Computed values

Crystal; Space group; Functional; Unit cell volume [Å³]; Number of atoms in the cell; Volume per atom [Å³]
titanium gold tin carbide Ti₄AuSnC₂; P6̄m2, No. 187; PET-OMAD-S (machine-learned potential); 112.0; 8; 14.00